First-principles data

DFT (PBEsol) run on Ni2SiO4 spinel, ε_biax = +3% in the (001) plane, all other strains zero (remark: doubtful) finished: hole eff. mass (directional harmonic avg.) = 1.453 m₀
DFT (r2SCAN) run on Y2NbNi9 (P4/mmm) finished: average Bader volume per Y atom = 12.7 Å3, average Bader volume per Nb atom = 12.4 Å3, average Bader volume per Ni atom = 13.5 Å3
DFT (r2SCAN) run on Ti2NbGa3 (Cmmm) finished: Ti 3d projected DOS at the Fermi level (states/eV per Ti atom) = 0.93, Nb 4d projected DOS at the Fermi level (states/eV per Nb atom) = 0.60, Ga 4s projected DOS at the Fermi level (states/eV per Ga atom) = 0.022, Ga 4p projected DOS at the Fermi level (states/eV per Ga atom) = 0.12
DFT (r2SCAN) run on AlSnO(BO3) (Pnma), at 600 K finished: a-axis lattice thermal conductivity = 3.2 W m-1 K-1, κL along b = 5.0 W m-1 K-1, lattice thermal conductivity along the c axis = 3.2 W m-1 K-1
DFT (r2SCAN) run on CoIr (Pmmn) finished: elastic stiffness C44 = 89.3 GPa, elastic stiffness C55 = 121 GPa, elastic stiffness C66 = 152 GPa
r²SCAN+rVV10 run on Cs3LaAc2Te6 (C2/m) finished: energy separation ΔE to the next valence band = 0.00 eV
DFT (r2SCAN) run on Sr2Ni3 (Immm) finished: formation energy from the elements = 0.1 eV per atom
DFT (r2SCAN) run on Nb4GeC2As (P-6m2) finished: electric field gradient Vzz at As = -4.20 ×10²¹ V/m², (Vxx − Vyy)/Vzz at the As site = 0.00, magnitude of CQ(As) = 31.6 MHz, highest As NQR frequency = 15.8 MHz
DFT (r2SCAN) run on AgAsO3 (C2/m) finished: ε∞ = 4.39, vibrational part of the static dielectric constant = 6.30, RI = 2.09, birefringence = 0.090, electronic zero-frequency reflectivity R(0) = 0.125, electronic polarizability = 7.72 Å³ per formula unit
r²SCAN+rVV10 run on a-Si36.7Zr4.1O14.2N45 (remark: a learned potential made the glass) finished: harmonic specific heat at 100 K = 0.170 J/g·K, harmonic specific heat at 150 K = 0.306 J/g·K, harmonic specific heat at 200 K = 0.432 J/g·K, harmonic specific heat at 250 K = 0.541 J/g·K, harmonic specific heat at room temperature = 0.633 J/g·K, harmonic specific heat at 400 K = 0.771 J/g·K
DFT (r2SCAN) run on La2YPdPt2Sn3 (Amm2) finished: reflectance (λ = 450 nm) = 48 %, reflectance (λ = 550 nm) = 48 %, reflectance (λ = 633 nm) = 56 %, reflectance (λ = 650 nm) = 57 %
r²SCAN+rVV10 with HSE06 band edges run on Cu2MgSiTe4 (I-42m), Te vacancy (V_Te), Δμ at the growth limit of lowest defect ΔHf (remark: further charges may be stable) finished: defect formation energy at mid-gap = 2.38 eV
DFT (r2SCAN) run on BaMgAg2Al (I-4m2) finished: wavenumber of the lowest-lying optical phonon at the Brillouin zone centre (negative if imaginary) = 78.19 cm⁻¹, basal-plane ρe-ph at room temperature = 18.50 micro-ohm cm, ρc (phonon-limited, 300 K) = 50.85 micro-ohm cm, electron-phonon interaction constant lambda = 0.440, mean free path le of conduction electrons at room temperature = 6.854 nm
rVV10 run on ZrSn3Te7Se (Pm) finished: K0 = 34 GPa
r²SCAN+rVV10 run on CaYAgTe2Se (Cmcm), at 300 K finished: 50% quantile of the κL-weighted phonon frequency distribution for a 100 nm grain size = 41 cm⁻¹, 90% quantile of the κL-weighted phonon frequency distribution for a 100 nm grain size = 130 cm⁻¹
DFT (r2SCAN) run on Dy3Ru2Ge3 (Cmcm) finished: real part ε1 of the complex permittivity for 633 nm light = 4.0, imaginary part of the dielectric function at 633 nm = 15
rVV10 run on TaPt2SSe5 (P3m1), neutral interstitial Ta (Ta_i), 36 atoms per supercell, pure elements as reference finished: ΔEf = 0.6 eV
DFT (r2SCAN) run on VCo5Ni6 (Immm) finished: D(EF) = 0.68 per eV per atom
r²SCAN+U+rVV10 run on GeVI4 (C2/m) finished: formation energy from the elements = -0.5 eV per atom
r²SCAN+rVV10 run on ZnNb4Te8 (F-43m) finished: net magnetic moment μ = 0.0 μB per atom
DFT (r2SCAN) run on Pt5AgP (P4/mmm) (remark: has imaginary modes) finished: softest phonon mode frequency (negative if unstable) = -18 cm⁻¹, highest phonon frequency ω_max = 325 cm⁻¹
hybrid DFT (HSE06) run on Zn2Sn2As3N (C2), Al-for-Sn substitution (Al_Sn) finished: E(−/0) - E_VBM = 0.01 eV, E_CBM - E(−/0) = 0.27 eV
evGW@r²SCAN run on SiSSe (Ima2), under an applied pressure of 8 GPa finished: calculated band-gap energy = 3.2 eV
r²SCAN+rVV10 run on FrCeSe2 (R-3m) finished: mean atoms-in-molecules (AIM) charge on Fr = 0.78 e, mean atoms-in-molecules (AIM) charge on Ce = 1.82 e, mean atoms-in-molecules (AIM) charge on Se = -1.30 e
DFT (r2SCAN) run on HfCo2Zn (Fm-3m) finished: reflectance (λ = 450 nm) = 52 %, reflectance (λ = 550 nm) = 50 %, reflectance (λ = 633 nm) = 54 %, reflectance (λ = 650 nm) = 54 %
hybrid DFT (HSE06) run on PNH2F2 (P21/c) finished: calculated minimum vertical gap between the valence and conduction bands = 5.84 eV, bandgap calculated with spin–orbit coupling (SOC) = 5.78 eV
r²SCAN+rVV10 run on Rb2Te3 (Pnma), (011) surface plane finished: valence band maximum below the vacuum level = 3.7 eV
DFT (r2SCAN) run on Zr3Mn2Pt (P4/mmm) finished: net magnetic moment μ = 0.0 μB per atom
r²SCAN+rVV10 run on RbCa2Cl5 (Immm) finished: Rb 4p orbital occupancy per atom = 6.0, rubidium 4p band centre (filled states only, valence band top at zero) = -9.09 eV, Cl 3p orbital occupancy per atom = 5.8, chlorine 3p band centre (filled states only, valence band top at zero) = -1.60 eV
DFT (r2SCAN) run on Sc3Zr (P-6m2) finished: real part ε1 of the complex permittivity for 633 nm light = 2.0, imaginary part of the dielectric function at 633 nm = 23
r²SCAN+U run on In2MoO6 (P42/mnm) finished: mass density = 6.32 g cm⁻³, energy relative to the most stable decomposition products = 71 meV/atom
DFT (r2SCAN) run on ScSe2 (P4/nmm) finished: mass density = 5.500 g cm⁻³, average nearest-neighbour interatomic distance = 2.791 Å, cell length a = 3.937 Å, cell parameter along the c axis = 7.905 Å, mean separation ⟨d⟩ between scandium and its 9 closest neighbors = 2.895 Å